DFT results

r2SCAN meta-GGA run on O12P3TaZr (space group No. 161) (remark: signs depend on the cell's orientation) finished: EO coefficient r33 = 1.14 pm/V, EO coefficient r22 = -0.40 pm/V, EO coefficient r13 = -0.15 pm/V, EO coefficient r51 = 0.07 pm/V
r2SCAN meta-GGA run on Ba3MgNb2O9 (space group P-3m1), at 600 K finished: phonon thermal conductivity (κph) = 2.8 W/(m·K), isotopically pure κph = 2.8 W/(m·K), lattice thermal conductivity at a grain size of 100 nm = 2.4 W/(m·K), phononic thermal diffusivity = 0.99 mm²/s, volumetric heat capacity at constant volume = 2.84 MJ/(m³ K), specific-heat-weighted anharmonic phonon linewidth in percent of frequency = 4.8
r2SCAN meta-GGA run on NbPdW (space group No. 129) finished: ratio of absorption cross-section to particle volume for a small sphere suspended in water at wavelengths of 400 to 700 nm = 8.6 μm²/μm³, ratio of absorption cross-section to particle volume for a small sphere suspended in water at wavelengths of 700 to 1350 nm = 3.5 μm²/μm³
r²SCAN+rVV10 run on Pt2Se6Sn (space group No. 12), at 600 kelvin finished: lattice thermal conductivity κL in the a direction = 1.2 W/(m·K), κL along b = 15 W/(m·K), κL along c = 8.2 W/(m·K)
r2SCAN meta-GGA run on BaSeO4 (space group P21/c), at 300 K finished: cubic anharmonic force as a percentage of the harmonic force at classical thermal displacements = 16
DFT (PBEsol) run on AuGeTe4 (space group No. 12), biaxially strained by +2.4% in the (010) plane, cell otherwise fixed finished: lowest zone-centre optic mode frequency (negative when imaginary) = -41.58 cm-1
r2SCAN meta-GGA run on Fe3Ni13 (space group No. 187) finished: net magnetic moment μ = 1.15 μB/atom
r2SCAN meta-GGA run on Pd4Pt5Rh (space group No. 123) finished: ρλ product along the least favorable axis = 8.43 ×10⁻¹⁶ Ω m², transport spin polarisation = 9 %
r²SCAN+U run on MgNi4O8 (space group No. 166), at 300 kelvin finished: median vg (heat carriers, highest-κ direction) = 3.6 km s⁻¹, median heat-carrier lifetime in the most thermally conductive direction = 19 ps
r²SCAN+rVV10 run on (10-1) BiIn3Te surface (space group No. 11), In-terminated, with Te beneath finished: work function φ = 4.73 eV
DFT (PBEsol) run on NbRh (space group No. 123), (100)-plane biaxial strain: +0.8% (remark: without LO-TO splitting) finished: highest optical phonon frequency at Γ = 215 cm-1
r²SCAN+rVV10 run on C6H14Bi2I8N2O4S2 (space group No. 4) finished: average electron effective mass = 2.70 mₑ
OFR2 run on BaCu2GeSe4 (space group I222), +1.5% biaxial strain in the (001) plane finished: strain energy per atom = 2.182 meV/atom, mean biaxial stress (tension positive) = 1.069 GPa
r2SCAN meta-GGA run on Au2LaSb (space group No. 59) finished: principal EFG component Vzz at the La site = 1.64 ×10²¹ V/m², ηQ(La) = 0.74, abs(CQ) for La = 8.17 MHz, highest nuclear quadrupole resonance frequency of lanthanum = 1.65 MHz, principal EFG component Vzz at the Sb site = 13.0 ×10²¹ V/m², ηQ(Sb) = 0.38
r²SCAN + SOC run on Cs2H4Pd (space group No. 136), conduction-band electrons finished: thermoelectric power at 300 K and a carrier density of 1e+18 cm⁻³ = -557 μV K⁻¹, thermoelectric power at 300 K and a carrier density of 1e+19 cm⁻³ = -361 μV K⁻¹, thermoelectric power at 300 K and a carrier density of 1e+20 cm⁻³ = -179 μV K⁻¹, thermoelectric power at 300 K and a carrier density of 1e+21 cm⁻³ = -66 μV K⁻¹
r2SCAN meta-GGA run on C4NaO12Zn3 (space group No. 155) finished: avg. Bader charge (Na) = 0.90 e, avg. Bader charge (Zn) = 1.49 e, avg. Bader charge (C) = 2.41 e, avg. Bader charge (O) = -1.25 e
r2SCAN meta-GGA run on Ti2Sn (space group P63/mmc), at 4 GPa (remark: without LO-TO splitting) finished: highest optical phonon frequency at Γ = 300 cm-1
optB88-vdW run on ordered K0.5Li0.5Sn2Br5 (space group No. 97), fixed KLiSn4I10 cell (remark: doubtful) finished: average electron effective mass = 0.57 mₑ
BLYP run on Lu4Pd5In (space group P4/mmm) finished: D(E) averaged from about 0.2 eV below to about 0.2 eV above EF = 0.551 states/eV per atom
r2SCAN meta-GGA run on BLa3N2O3 (space group No. 62), at 600 kelvin finished: upper cut-off frequency enclosing 50% of the integrated spectral thermal conductivity κ(ω) = 60 cm-1, upper cut-off frequency enclosing 90% of the integrated spectral thermal conductivity κ(ω) = 326 cm-1
DFT (PBEsol) run on Al3AsP2 (space group No. 156) finished: elastic modulus C13 = 43.71 GPa, elastic modulus C33 = 157.6 GPa, elastic modulus C44 = 38.34 GPa, VRH Poisson's ratio = 0.274, Vickers hardness HV from an empirical formula = 6.579 GPa, longitudinal wave speed cL in a polycrystal = 7.020 km s⁻¹
r2SCAN meta-GGA run on CaMoO4 (space group No. 141) finished: average electron effective mass = 1.30 mₑ
Boltzmann equation in r²SCAN+U run on delafossite CuFeO2 (space group No. 166), temperature: 300 finished: mean phonon Γ/ω (r2SCAN+U, 300 K) = 2.0 %, wave-like tunneling fraction of the lattice thermal conductivity at 300 K from the Boltzmann transport equation with r2SCAN+U = 0.70 %
HSE06 hybrid DFT run on AsKMn (space group No. 129) finished: computed min. direct gap = 1.87 eV